Interstitial As in In7AlAs8 (space group F-43m) was studied in r2SCAN+rVV10 with HSE06 band edges, where its unpaired-spin count for q = +3 equals 0.00, its unpaired-spin count for q = +2 equals 1, its unpaired-spin count for q = +1 equals 0.00 and its unpaired-spin count for q = 0 equals 1.